Calculated properties

formula & space group & functional & result \\
\hline
Ga1 In3 S1 Se3 & #156 & SevenNet-l3i5+D3(BJ) (machine-learned potential) & cell volume V 221.5 Å³; number of formula units Z 1 \\
ZrVCr4 & F-43m & DFT-PBEsol & unit cell volume (24 atoms) 321.6 Å³; volume per atom 13.40 Å³ \\
monazite-type bismuth phosphate & - & SevenNet-0 (machine-learned potential) & unit cell volume (Z = 4) 306.8 Å³ \\
Cd1 Pb3 Sn1 Te5 & #160 & DFT-r2SCAN & volume of the unit cell (hexagonal axes) 987.8 Å³; number of atoms in the cell 30 \\
Cd4 Mg1 Se1 Te4 & #1 & DFT-r2SCAN & unit cell volume 334.9 Å³; number of atoms in the cell 10; volume per atom 33.49 Å³ \\
Ba1 Cu1 Si1 & #198 & PET-MAD-S 1.6 (machine-learned potential) & conventional cell volume (12 atoms) 289.8 Å³ \\
Ba3 O9 Sn1 Ti2 & #25 & SevenNet-0 (machine-learned potential) & unit cell volume 208.4 Å³; number of atoms in the cell 15 \\
post-perovskite gallium(III) oxide & - & MACE-MPA-0 (machine-learned potential) & cell volume V (Z = 4) 191.9 Å³; volume per atom 9.595 Å³ \\
Cr1 La3 N3 & #176 & DFT-r2SCAN & conventional cell volume 257.7 Å³; number of formula units Z 2; volume per atom 18.41 Å³ \\
B4 Si1 Ti3 & #194 & DFT-r2SCAN & unit cell volume 164.0 Å³; number of formula units Z 2; volume per atom 10.25 Å³ \\
Ag1 Al1 Sn1 Te4 & #82 & DFT-HSE06 & volume of the unit cell 475.4 Å³; number of atoms in the cell 14; volume per atom 33.96 Å³ \\
Ga2 Ge3 Os3 & #118 & DFT-r2SCAN & unit-cell volume (Z = 4) 481.9 Å³ \\